- BaOsH9 in No. 194: r2SCAN resistivity times mean free path along worst axis 198 ×10⁻¹⁶ Ω m²
- Sn2O3 in No. 12: rVV10 (remark: without LO-TO splitting) highest zone-center phonon frequency 612 cm⁻¹
- W0.513Mo0.487S2 in No. 160, disordered solid solution: r²SCAN+rVV10 volume 18.1 Å³ per atom
- Y2CoPdGe4 in Amm2: r2SCAN bulk modulus 111 GPa
- Mg3N2 in No. 206: r2SCAN energy above hull 0.0 meV/atom, cohesive energy 3.86 eV/atom, density 2.74 g/cm³ [expt.: cohesive energy = 439.58 kcal/mol (0 K), density = 2.71 g/cm³ (specific gravity)]
- AgCrF6 in No. 2: r²SCAN+U elastic constant (C44) 20.3 GPa, elastic constant (C55) 36.1 GPa, elastic constant (C66) 18.4 GPa, elastic constant (C14) -12.3 GPa, elastic constant (C15) 12.9 GPa, elastic constant (C16) 0.0 GPa
- Y6Pd2Ga in Immm: r2SCAN mean Bader charge (Y) 1.15 e, mean Bader charge (Pd) -2.26 e, mean Bader charge (Ga) -2.36 e
- CaRh2Sn in No. 225: r2SCAN mean on site force constant (Ca) 141 N/m, mean on site force constant (Rh) 104 N/m, mean on site force constant (Sn) 128 N/m
- HfZrPdAu in No. 99: r2SCAN colour CIELAB (L*) 74, colour CIELAB (a*) -2, colour CIELAB (b*) -4, colour CIELAB (C*) 4
- antiferroelectric KCN: HSE06+D3 isotropic shear modulus 6.16 GPa, isotropic Young's modulus 16.7 GPa, isotropic Poisson's ratio 0.352
- Y3Pd7Ga4 in C2/m: r2SCAN nearest neighbours (Pd–Ga) 2.51 Å, nearest neighbours (Y–Ga) 2.96 Å, nearest neighbours (Y–Pd) 3.00 Å
- Ba2PtZn3 in No. 69: r2SCAN width of hyperbolic range 0.00 eV, mean interband ε2 from 800 to 2500 nm 30
- SrYSn6 in No. 123: r2SCAN formation energy -0.40 eV per atom
- Y2Sc3Pt4 in No. 14: r2SCAN states at the Fermi level per eV per atom of its element (Y 4d) 0.74, states at the Fermi level per eV per atom of its element (Sc 3d) 0.80, states at the Fermi level per eV per atom of its element (Pt 5d) 0.12
- BaAgGa2Si in Imm2: r2SCAN absorption of a small sphere in water (400 to 700 nm) 13 μm²/μm³, absorption of a small sphere in water (700 to 1350 nm) 6.6 μm²/μm³
- AgBi2CuO2S2 in No. 115: r2SCAN theoretical least direct gap 0.99 eV, theoretical band gap with spin-orbit coupling 0.51 eV
- a-As0.5Te0.5: r²SCAN+D3 (remark: a learned potential made the glass) theoretical gap without tail states 1.087 eV
- Na3Mn3TaSe8 in R-3m: r2SCAN net magnetic moment 0.87 μB per atom
- Ca4S3Se in No. 123: PET-MAD-S 1.6 (machine-learned potential) volume 24.0 Å³ per atom
- BaCa3Al8 in No. 8, Zn_Al defect (site 2 of 4), 1/24 substitution: r2SCAN density of states within about 0.4 eV of the Fermi level 0.480 states/eV per atom
- KZn(HPO4)(H2PO4)·H2O in No. 2: r2SCAN distance to the next valence band 0.05 eV
- LiBaSb in No. 194: HSE06 net magnetic moment 0.00 μB per atom
- I41/amd Sn(100) on Fddd BaAu2P4(011): r²SCAN+rVV10 with HSE06 band edges (remark: this method failed a lab check: a barrier's change between two metals on one substrate) electron barrier 0.57 eV, hole barrier 0.20 eV
- I-42d AgInTe2(001) on P-4m2 CdZnTe2(001) [zincblende (100)], fit 4: r²SCAN+rVV10 (remark: not checked against measurements) valence offset (film less substrate) 0.30 eV, conduction offset (film less substrate) -0.43 eV
- Cd4MgTe5 in No. 166: GAM formation energy -0.14 eV per atom
- Sr7Sn3O2 in No. 65: r2SCAN states at the Fermi level 0.35 per eV per atom
- SrAgBi2 in No. 129: r²SCAN+rVV10 formation energy -0.49 eV per atom
- VSn2Pt2S10 in No. 164: r²SCAN+D3(BJ) (remark: doubtful: it includes the strain energy of another functional's geometry) formation energy -0.61 eV per atom
- Ba5Ir2O10 (010) in No. 20, outermost layer Ba (out of Ba3Ir2), subsurface O, 4 O, Ba2Ir2 (out of Ba3Ir2) and 2 O: r2SCAN filled surface states above valence top 0.14 eV, tensile surface stress averaged over directions 0.3 N/m
- SrH2S2, two-dimensional structure, bilayer, one layer rotated by 180°, H directly above S: HSE12s theoretical smallest direct gap 4.871 eV
- PuHF in No. 129: r2SCAN sizes of spin moments (with spin-orbit coupling, Pu) 4.51 μB, net spin moment (with spin-orbit coupling) 5.79 μB per formula unit
- C2H8AsNO6 in No. 14: r²SCAN+rVV10 formation energy -0.88 eV per atom